Simulation summary

1. orthorhombic Sc3Pt4Si4 (Immm, #71): r2SCAN meta-GGA real relative permittivity (n² − k²) at 633 nm 12, optical dielectric constant (imaginary part, 633 nm) 21
2. orthorhombic MnPtNi4 (Cmmm, #65): r2SCAN meta-GGA formation enthalpy -0.22 eV per atom
3. orthorhombic DyMoB4 (Pbam, #55): r2SCAN + SOC (remark: The undoped crystal's own electrons and holes change the coefficient by 10 μV/K or more up to 10¹⁸ per cm³ at 300 K, up to 10¹⁹ at 600 K and up to 10²⁰ at 900 K, and the second set's often at heavier doping and lower temperature too. Those values, of which some even have their sign reversed, hang on the gap, and on giving electrons and holes the same relaxation time. r2SCAN usually makes a gap too narrow. In the DFT code and without spin-orbit coupling, HSE06 gives these bands a gap of 0.49 eV) c-axis Seebeck coefficient αc (undoped, T = 300 K) 235 uV/K, c-axis Seebeck coefficient αc (undoped, T = 600 K) 149 uV/K, c-axis Seebeck coefficient αc (undoped, T = 900 K) 101 uV/K
4. tetragonal Zr2Cu2In (P4_2/mnm, #136): r2SCAN meta-GGA magnetization M 0.16 μ_B/atom
5. tetragonal Cr2Rh3Zn (P4/mmm, #123), (101) facet, 8.5 Å film: r2SCAN meta-GGA surface energy σ 2.23 J/m^2
6. tetragonal La8PdGe5 (I-4, #82): r2SCAN meta-GGA La 5d electron count per atom (filled states) 2.0, barycentre of the filled part of the La 5d band referenced to the Fermi energy -1.81 eV, La 4f electron count per atom (filled states) 0.2, barycentre of the filled part of the La 4f band referenced to the Fermi energy -1.29 eV, Pd 4d electron count per atom (filled states) 9.2, barycentre of the filled part of the Pd 4d band referenced to the Fermi energy -3.38 eV
7. LiCa4Ag3 (Pmm2): r2SCAN meta-GGA interband imaginary permittivity ε″ at 0.5 eV 81, interband imaginary permittivity ε″ at 0.75 eV 43, interband imaginary permittivity ε″ at 1 eV 23, interband imaginary permittivity ε″ at 1.25 eV 16, interband imaginary permittivity ε″ at 1.5 eV 11, interband imaginary permittivity ε″ at 2 eV 5.4
8. trigonal NaLi2LaAs2 (P-3m1, #164): r2SCAN meta-GGA mean atoms-in-molecules (AIM) basin volume for Na 9.1 Å³, mean atoms-in-molecules (AIM) basin volume for Li 3.8 Å³, mean atoms-in-molecules (AIM) basin volume for La 23.4 Å³, mean atoms-in-molecules (AIM) basin volume for As 41.8 Å³